DFT results

r²SCAN run on orthorhombic Ti₂Ni₅Ir [Pbam] finished: states at Fermi level with spin-orbit coupling = 0.55 per eV per atom, cohesive energy with spin-orbit coupling = 5.33 eV/atom
r²SCAN run on CaLa3Ge2 [Pmc21] finished: nearest neighbours (La–Ge) = 3.06 Å, nearest neighbours (Ca–Ge) = 3.19 Å
GGA-PBEsol run on BaZnGa [P-6m2] finished: density of states within about 0.2 eV of the Fermi level = 0.917 states/eV per atom, mean Fermi velocity = 3.642 10⁵ m/s, shear modulus (Hill average) = 14.46 GPa, Young's modulus (Hill average) = 38.54 GPa, elastic constant C11 = 63.10 GPa, elastic constant C12 = 35.63 GPa
r²SCAN run on cubic Pd₁₂CuB₄ [Im-3] finished: field gradient's asymmetry (B) = 0.00, quadrupole coupling size (B) = 0.110 MHz, highest NQR line (B) = 0.055 MHz
r2SCAN+rVV10 run on Ir (111)/InTaO₄ (−111) stack finished: spacing = 1.92 Å
r²SCAN run on Na2MoO4 [Fd-3m], (310) surface finished: surface energy = 0.66 J/m²
PET-MAD-S 1.6 (machine-learned potential) run on orthorhombic Ga₂SeTe₂ [Imm2], P = 4 GPa finished: volume = 26.8 Å³ per atom
r²SCAN run on monoclinic La₈ZnGa₂ [C2/m] finished: resistivity times mean free path along worst axis = 35.7 ×10⁻¹⁶ Ω m²